Crystal & Method & Conduction-band offset (AlAs minus In0.5625Ga0.4375As0.5P0.5) [eV] & Valence-band offset (In0.5625Ga0.4375As0.5P0.5 minus AlAs) [eV] & Theoretical band gap of In0.5625Ga0.4375As0.5P0.5 [eV] & Theoretical band gap of AlAs [eV] \\
\hline
In0.5625Ga0.4375As0.5P0.5/AlAs on GaAs(001) & HSE06 with spin–orbit coupling & 0.285 & 0.451 & 1.235 & 1.971 \\